First-principles data

formula	symmetry	system	theory	remark	result
Heusler Co2MnSb	-	-	r2SCAN	-	S_vib at 50 K 6.0 J/(mol K); S_vib at 100 K 30.4 J/(mol K); S_vib at 200 K 80.0 J/(mol K); S_vib at 298 K 115.6 J/(mol K); S_vib at 600 K 182.4 J/(mol K); S_vib at 1000 K 232.8 J/(mol K)
La4Cu3O4S4	I-42m	-	r2SCAN	-	energy above hull (E_hull) 11 meV/atom; cohesive energy 5.76 eV per atom; Fermi-level density of states 0.43 per eV per atom; band value of the electronic specific heat coefficient 15.2 mJ/(mol K²); D_calc 5.84 g cm⁻³
VNbCN	C2/m	at p = 6 GPa	PBEsol+DMFT	-	γel 4.344 mJ/(mol K²)
Zr5Zn2Bi	I4/mcm	-	r2SCAN	-	energy above hull (E_hull) 53 meV/atom; cohesive energy 4.51 eV per atom; Fermi-level density of states 0.63 per eV per atom; band value of the electronic specific heat coefficient 11.84 mJ/(mol K²); D_calc 7.69 g cm⁻³; spin-orbit-corrected formation energy per atom -0.288 eV per atom
SrSn2P2	P-3m1	-	r²SCAN+rVV10	-	energy above hull (E_hull) 38 meV/atom; cohesive energy 3.78 eV per atom; Fermi-level density of states 0.016 per eV per atom; band value of the electronic specific heat coefficient 0.20 mJ/(mol K²); D_calc 4.72 g cm⁻³; spin-orbit-corrected formation energy per atom -0.579 eV per atom
Mg2Co5GaSi2	P4/mbm	-	r2SCAN	-	energy above hull (E_hull) 102 meV/atom; cohesive energy 4.10 eV per atom; Fermi-level density of states 0.32 per eV per atom; band value of the electronic specific heat coefficient 7.4 mJ/(mol K²); D_calc 6.18 g cm⁻³
SrYGa	Cmcm	-	r2SCAN	-	energy above hull (E_hull) 83 meV/atom; cohesive energy 3.34 eV per atom; Fermi-level density of states 0.62 per eV per atom; band value of the electronic specific heat coefficient 4.41 mJ/(mol K²); D_calc 3.98 g cm⁻³
amorphous W0.8Mo0.2 alloy	-	-	r2SCAN	a learned potential made the glass; some cells are partly ordered	S_vib(300 K) 4.43 k_B per atom; phonon zero-point energy 26.9 meV/atom
La2Ru2Ga	C2/c	-	r2SCAN	-	energy above hull (E_hull) 31 meV/atom; cohesive energy 5.10 eV per atom; Fermi-level density of states 0.41 per eV per atom; band value of the electronic specific heat coefficient 4.80 mJ/(mol K²); D_calc 8.27 g cm⁻³
BaFeSn2F8	P-1	-	r²SCAN+U	-	S_vib at 50 K 47 J/(mol K); S_vib at 100 K 134 J/(mol K); S_vib at 200 K 281 J/(mol K); S_vib at 298 K 384 J/(mol K); S_vib at 600 K 583 J/(mol K); S_vib at 1000 K 733 J/(mol K)
Zr2NiGa	P4/mmm	-	PBEsol+DMFT	-	γel 10.544 mJ/(mol K²)
NbNi3Pt4	I4/mmm	-	r2SCAN	-	energy above hull (E_hull) 41 meV/atom; cohesive energy 5.75 eV per atom; Fermi-level density of states 0.69 per eV per atom; band value of the electronic specific heat coefficient 12.96 mJ/(mol K²); D_calc 15.73 g cm⁻³; spin-orbit-corrected formation energy per atom -0.358 eV per atom